DFT results

| Compound | Symmetry | Case | Theory | Remark | Result | lab value |
|---|---|---|---|---|---|---|
| indium-tellurium-selenium-sulfur glass (12 at.% In, 71 at.% Te, 6 at.% Se and 11 at.% S) | - | - | r²SCAN+rVV10 | a learned potential made the glass | mass density 5.560 g/cm3; elastic modulus 22.4 GPa; average coordination number Z 2.71; per-atom formation energy -0.0696 eV atom⁻¹ | - |
| Ag2TeO4 | C2/c | - | DFT-r2SCAN | - | ρ 7.08 g/cm3 | - |
| monoclinic Ni$_8$O$_7$ | #11 | - | DFT-r2SCAN | - | ρ 6.99 g/cm3; energy above the convex hull of competing phases 47 meV atom⁻¹; cohesive energy of the solid 4.85 eV atom⁻¹; DOS(E$_F$) 0.08 per eV per atom | - |
| amorphous Sb15Te85 | - | - | a learned potential | - | mass density 6.072 g/cm3; atomic number density ρ$_0$ 28.857 atoms/nm³; MCN 3.050 | - |
| LiCaMnV2(PO4)3 | Cc | - | r²SCAN+U | - | ρ 3.57 g/cm3; energy above the convex hull of competing phases 34 meV atom⁻¹ | - |
| nowackiite (Cu$_6$Zn$_3$As$_4$S$_{12}$) | - | - | r²SCAN+rVV10 | - | ρ 4.47 g/cm3; energy above the convex hull of competing phases 30 meV atom⁻¹; cohesive energy of the solid 3.59 eV atom⁻¹ | density 4.3 g/cm³ (nowackiite, single crystal, calculated from cell, X-ray) |
| LaO<sub>6</sub>SbSn | P-31c | - | DFT-HSE06 | - | ρ 6.158 g/cm3; average nearest-neighbour interatomic distance 2.050 Å; unit-cell parameter a 5.336 Å; lattice parameter c 10.39 Å | - |
| cubic barium fluoride | #225 | - | r²SCAN+rVV10 | - | ρ 4.97 g/cm3; energy above the convex hull of competing phases -836 meV atom⁻¹; cohesive energy of the solid 5.56 eV atom⁻¹ | density 4.88 g/cm³ (fluorite, single crystal, theoretical (X-ray) density), cohesive energy 366.7 kcal/mol |
| monoclinic Cu(BF$_4$)F | #14 | - | r²SCAN+U+rVV10 | - | ρ 3.41 g/cm3; energy above the convex hull of competing phases 24 meV atom⁻¹ | - |
| tetragonal Ag$_4$TeF$_{10}$ | #87 | - | DFT-r2SCAN | - | ρ 6.05 g/cm3 | - |
| Na3OBr | Pm-3m | - | DFT-r2SCAN | - | ρ 2.93 g/cm3; energy above the convex hull of competing phases -6 meV atom⁻¹; cohesive energy of the solid 3.04 eV atom⁻¹ | - |
| tetragonal CdSiP$_2$ (cadmium silicon phosphide) | #122 | - | r²SCAN+rVV10 | - | ρ 4.00 g/cm3; energy above the convex hull of competing phases -121 meV atom⁻¹; cohesive energy of the solid 3.60 eV atom⁻¹ | density 4 g/cm³ (chalcopyrite) |
| monoclinic V$_2$O$_3$(SeO$_4$)$_2$ | #15 | - | r²SCAN+rVV10 | - | ρ 3.84 g/cm3; energy above the convex hull of competing phases 25 meV atom⁻¹; cohesive energy of the solid 4.58 eV atom⁻¹ | - |
| orthorhombic Zn$_5$CuSiO$_8$ | #71 | - | DFT-r2SCAN | - | ρ 6.020 g/cm3; average nearest-neighbour interatomic distance 1.936 Å; unit-cell parameter a 5.770 Å; b-axis length 6.001 Å; lattice parameter c 8.707 Å; average distance from the Cu site to its 6 nearest neighbors 2.132 Å | - |
| orthorhombic LaY$_2$Al$_3$O$_9$ | #62 | - | DFT-r2SCAN | - | ρ 5.73 g/cm3; energy above the convex hull of competing phases 25 meV atom⁻¹; cohesive energy of the solid 6.84 eV atom⁻¹ | - |
| orthorhombic Ni$_2$MoO$_6$ | #21 | - | r²SCAN+U | - | ρ 4.06 g/cm3; energy above the convex hull of competing phases 82 meV atom⁻¹ | - |
| NdRu2P2 | I4/mmm | - | DFT-r2SCAN | - | ρ 8.06 g/cm3; energy above the convex hull of competing phases -51 meV atom⁻¹; DOS(E$_F$) 0.38 per eV per atom | - |
| amorphous La58Ge24Hf18 oxide | - | - | r²SCAN+rVV10 | a learned potential made the glass | mass density 6.438 g/cm3; elastic modulus 87.567 GPa; mean coordination of the cations 6.251; bond length (mean) 2.317 Å; per-atom formation energy -3.292 eV atom⁻¹ | - |
| orthorhombic Cd$_3$Te$_2$Se | #44 | - | r²SCAN+rVV10 | - | ρ 5.73 g/cm3; energy above the convex hull of competing phases 8 meV atom⁻¹; cohesive energy of the solid 2.53 eV atom⁻¹ | - |
| cubic ordered Mg$_{0.25}$Zn$_{0.75}$S | #215 | - | DFT-r2SCAN | - | ρ 3.57 g/cm3; energy above the convex hull of competing phases 18 meV atom⁻¹; cohesive energy of the solid 3.37 eV atom⁻¹ | - |
| triclinic HfNbCu$_2$ | #2 | - | DFT-r2SCAN | - | ρ 10.65 g/cm3; energy above the convex hull of competing phases 57 meV atom⁻¹; cohesive energy of the solid 5.22 eV atom⁻¹; DOS(E$_F$) 0.87 per eV per atom | - |
| InGaO3 | R3c | - | DFT-r2SCAN | - | ρ 7.00 g/cm3; energy above the convex hull of competing phases 43 meV atom⁻¹; cohesive energy of the solid 4.65 eV atom⁻¹ | - |
| non-crystalline iron-molybdenum-boron (59 at.% Fe, 13 at.% Mo and 28 at.% B) | - | - | DFT-r2SCAN | a learned potential made the glass | mass density 7.62 g/cm3 | - |
| hexagonal barium zirconium selenide | #194 | - | r²SCAN+rVV10 | elastically unstable | ρ 5.45 g/cm3 | - |
| cubic NbMnFeSn | #216 | - | DFT-r2SCAN | - | ρ 9.410 g/cm3; average nearest-neighbour interatomic distance 2.644 Å; unit-cell parameter a 6.105 Å; average distance from the Nb site to its 8 nearest neighbors 2.644 Å | - |
| W3Se2S4 | P3m1 | - | r²SCAN+rVV10 | - | ρ 7.93 g/cm3 | - |
| tetragonal Pd$_3$Sn | #139 | - | DFT-r2SCAN | - | ρ 11.36 g/cm3; average nearest-neighbour interatomic distance 2.798 Å; unit-cell parameter a 4.098 Å; lattice parameter c 7.623 Å; average distance from the Pd site to its 12 nearest neighbors 2.832 Å | - |
| trigonal LaGa$_2$AlN$_4$ | #152 | - | DFT-r2SCAN | - | ρ 5.88 g/cm3; energy above the convex hull of competing phases 96 meV atom⁻¹; cohesive energy of the solid 5.08 eV atom⁻¹ | - |
| monoclinic Zn$_2$Sn$_2$As$_3$N | #5 | - | DFT-r2SCAN | - | ρ 5.81 g/cm3; energy above the convex hull of competing phases 92 meV atom⁻¹; cohesive energy of the solid 2.98 eV atom⁻¹; DOS(E$_F$) 0.00 per eV per atom | - |
| monoclinic ordered Ca$_2$Ge$_{0.5}$Si$_{0.5}$ | #11 | - | DFT-r2SCAN | - | ρ 2.61 g/cm3; energy above the convex hull of competing phases 0 meV atom⁻¹; cohesive energy of the solid 3.45 eV atom⁻¹ | - |
| amorphous Fe75B15Hf10 | - | - | DFT-r2SCAN | a learned potential made the glass | mass density 8.601 g/cm3; per-atom formation energy 0.018 eV atom⁻¹ | - |
| TaCo2Al | Fm-3m | -1% biaxial strain in the (110) plane | DFT-PBEsol | - | ρ 10.74 g/cm3; average nearest-neighbour interatomic distance 2.522 Å; shortest Co–X distance (X in the first shell) 2.521 Å; d$_{max}$ from Co to its first coordination shell 2.556 Å; out-of-plane strain normal to (110) 0.746 % | - |